First-principles data

* AlTa2Ti2C3 (P63/mmc): r²SCAN cell volume V (16 atoms) 195.5 Å³, volume per atom 12.22 Å³
* Y2InGaN4 (Amm2): HSE12s+SOC volume of the unit cell 248.7 Å³, number of formula units Z 2
* ZnCoIrHf (F-43m): PBEsol unit cell volume 227.4 Å³, number of formula units Z 4
* CsPdNpSe3 (Cmcm): r²SCAN+rVV10 unit cell volume 687.6 Å³, number of formula units Z 4
* AuCo3La3 (P21/m): r²SCAN volume of the unit cell (14 atoms) 336.6 Å³
* AlB2-type tantalum diboride: r²SCAN conventional cell volume 27.34 Å³, number of atoms in the cell 3, volume per atom 9.114 Å³
* Ni5Cu5Co2 (C2/m): PET-OMat-S (machine-learned potential) unit cell volume (24 atoms) 268.2 Å³
* Ga5As4Sb (Imm2): PET-OMAD-S (machine-learned potential) volume of the conventional unit cell 475.6 Å³, number of formula units Z 2
* Mg2SSe (I-42d): LDA unit cell volume (16 atoms) 375.8 Å³
* B2AsP (P-4m2): HSE06 conventional cell volume (12 atoms) 150.4 Å³
* lithium copper vanadate (LiCuVO4) (Imma): BLYP (remark: it relaxed far from the starting structure) volume of the unit cell 356.7 Å³, number of formula units Z 4
* Al3In4P2Sb5 (R3m): r²SCAN cell volume (hexagonal axes, Z = 3) 1256 Å³
* ScZrRu2 (P4/mmm): HISS+SOC unit cell volume 66.54 Å³, number of formula units Z 1
* FeSi-type SnRh: r²SCAN unit cell volume (Z = 4) 137.2 Å³, volume per atom 17.15 Å³
* Ca2Sn5Te8 (P4/mmm): r²SCAN volume of the unit cell 496.1 Å³, number of formula units Z 1
* In2Cu (P-3m1): r²SCAN unit-cell volume (Z = 1) 61.63 Å³